First-principles data

| crystal | symmetry | theory | result |
|---|---|---|---|
| hexagonal MgB2 | - | MACE-MPA-0 (machine-learned potential) | unit cell volume (3 atoms) 28.38 Å³ |
| BaPd4As4 | I422 | r2SCAN | unit-cell volume (Z = 2) 374.4 Å³ |
| hexagonal Mg6Ba5 | P-6m2 | r2SCAN | cell volume V (Z = 1) 445.5 Å³; volume per atom 40.50 Å³ |
| YOs2GeAs | I4mm | r2SCAN+SOC | conventional cell volume (Z = 2) 176.7 Å³; volume per atom 17.67 Å³ |
| cubic Mg3BeTe4 | P-43m | r2SCAN | conventional cell volume 246.0 Å³; number of formula units Z 1 |
| K2TaNbO6 | P4/mmm | r2SCAN | volume of the conventional unit cell 127.6 Å³; number of atoms in the cell 10 |
| cubic SiSn | Pm-3m | PET-MAD-S 1.6 (machine-learned potential) | unit cell volume 41.61 Å³; number of formula units Z 1 |
| monoclinic LiN3 | C2/m | r2SCAN+rVV10 | cell volume V (8 atoms) 83.28 Å³; volume per atom 10.41 Å³ |
| Bi2MnFeO6 | Cm | r2SCAN+U+rVV10 | volume of the unit cell 261.0 Å³; number of atoms in the cell 20; volume per atom 13.05 Å³ |
| tetragonal Rb2AsOF5 | I4mm | r2SCAN | volume of the unit cell 313.5 Å³; number of formula units Z 2 |
| trigonal MoHf2N3 | P-3m1 | PBE | unit-cell volume 67.27 Å³; number of formula units Z 1 |
| Sb4SeTe5 | Imm2 | r2SCAN | unit cell volume 618.0 Å³; number of atoms in the cell 20 |